Simulation summary

Compound & Functional & Remark & Work function of the parted electrode [eV] \\
\hline
largely disordered Zr3Al/a-HfO2 gate stack, interfacial oxygen 7 nm⁻² & DFT-r2SCAN & a learned potential made the glass & 3.650 \\